Calculated properties

tetragonal NiInGe (I41/acd, #142) by r²SCAN -> magnetization M 0.00 μB/atom